## Ti2Mo2SnC3 in P3m1
PBEsol, at 300 K with vibrations results
atomic volume at 300 K with phonon contributions (PBEsol): 12.12 Å3/atom